{"formula": "trigonal Nb2 S4 Se2 Ta1", "sg": "#156", "xc": "r2SCAN+rVV10", "average Bader volume per Ta atom [Å^3]": 13.6, "average Bader volume per Nb atom [Å^3]": 12.8, "average Bader volume per Se atom [Å^3]": 26.8, "average Bader volume per S atom [Å^3]": 24.5}
{"formula": "hexagonal Au2 Mg1 Sc1", "sg": "#194", "xc": "DFT (PBEsol)", "wavenumber of the lowest-lying optical phonon at the Brillouin zone centre (negative if imaginary) [cm^-1]": 48.93, "phonon contribution to the basal-plane electrical resistivity at room temperature [micro-ohm cm]": 20.87, "phonon-limited resistivity along the c axis at room temperature [micro-ohm cm]": 23.73, "dimensionless electron–phonon coupling λel-ph": 0.344, "mean free path le of conduction electrons at room temperature [nm]": 6.314}
{"formula": "rock-salt InTe", "xc": "r2SCAN+rVV10", "transport spin polarisation Pt (negative for minority spin) [%]": 0.00, "rms Fermi velocity [10⁵ m/s]": 11.09, "minimum plasma energy ħω_p over all directions [eV]": 6.77, "resistivity–mean free path product [10⁻¹⁶ Ω m²]": 12.0, "product of bulk resistivity and mean free path along the most favourable axis [10⁻¹⁶ Ω m²]": 12.0, "(ρλ)_max (worst axis) [10⁻¹⁶ Ω m²]": 12.0}
{"formula": "Sr4CoTaO8", "sg": "Cmmm", "xc": "r2SCAN meta-GGA", "B0 [GPa]": 142}
{"formula": "2D heterostructure BiOCl/CdPSe₃", "xc": "r2SCAN+rVV10", "binding energy Eb [meV/Å²]": 11.4, "interlayer separation [Å]": 3.45, "dipole-induced potential step at the interface [eV]": -0.0341}
{"formula": "cubic Co3 Ir1", "sg": "#221", "xc": "r2SCAN meta-GGA", "L*": 84, "CIELAB red-green coordinate a*": -2, "CIELAB yellow-blue coordinate b*": 4, "metric chroma C*ab": 4}
{"formula": "tetragonal Cd1 Mg1 Se2", "sg": "#115", "xc": "r2SCAN with spin-orbit coupling", "linear spin-splitting coefficient at the conduction band minimum (r2SCAN) [eV Å]": 0.02, "Rashba character of the spin texture around the conduction band minimum in r²SCAN [%]": 0.00, "valley splitting Δv of the valence band edge at the r²SCAN level [meV]": 0.000}
{"formula": "marcasite-type OsP2", "sg": "Pnnm", "xc": "r2SCAN meta-GGA", "enthalpy of formation [eV per atom]": -0.60, "experiment": "formation enthalpy = -31.5 kcal/mol, or -0.455 eV/atom (298 K)"}
{"formula": "MgGaSn2", "sg": "P4/mmm", "xc": "r2SCAN meta-GGA", "mean Bader effective charge QB of Mg [e]": 1.45, "mean Bader effective charge QB of Ga [e]": 0.05, "mean Bader effective charge QB of Sn [e]": -0.75}
{"formula": "tetragonal Hf2 In1 Ti1", "sg": "#139", "xc": "r2SCAN meta-GGA", "bare conduction-electron plasma energy Ep [eV]": 2.65, "smallest principal Drude plasma energy ħω_p [eV]": 1.69, "energy of the lowest plasmon mode [eV]": 14.87, "solar absorptivity of the opaque material [%]": 43, "visible light transmission (VLT) through a 10 nm film [%]": 21, "energy width ΔE of the hyperbolic window [eV]": 0.00}
{"formula": "Rh (111)–single-layer Sb₂Te₃ interface", "xc": "r2SCAN+rVV10", "work of adhesion W_adh for rigid separation [J/m²]": 2.000, "interface distance d [Å]": 2.207, "contact work function [eV]": 5.132, "sheet-induced vacuum level shift [eV]": -0.642}
{"formula": "anatase TiO₂", "case": "Fe_Ti, in the growth that favours it most", "xc": "r2SCAN with HSE06 band edges", "remark": "further charges may be stable", "defect formation energy of the +1 charge state for EF at the valence band edge [eV]": -0.15, "defect formation energy of the 0 charge state for EF at the valence band edge [eV]": 1.33, "defect formation energy of the -1 charge state for EF at the valence band edge [eV]": 2.87, "defect formation energy of the -2 charge state for EF at the valence band edge [eV]": 6.25}
{"formula": "orthorhombic Ba2 Cu3 O5", "sg": "#65", "xc": "MACE-MPA-0 (machine-learned potential)", "remark": "without LO-TO splitting", "highest Γ-point phonon frequency [cm^-1]": 515}
{"formula": "rock-salt HfN", "case": "Ag_Hf, 1 in 27", "xc": "HSE06 hybrid DFT", "energy of substitution [eV]": 4.40}
{"formula": "rhombohedral Be2 Mg3 Se4 Te1", "sg": "#160", "xc": "DFT (PBEsol)", "V/N [Å^3/atom]": 23.4}
{"formula": "monoclinic P2 Sc6 Se3 Zn1", "sg": "#12", "xc": "r2SCAN meta-GGA", "reflectivity at 450 nm [%]": 32, "reflectivity at 550 nm [%]": 30, "reflectivity at 633 nm [%]": 34, "reflectivity at 650 nm [%]": 35}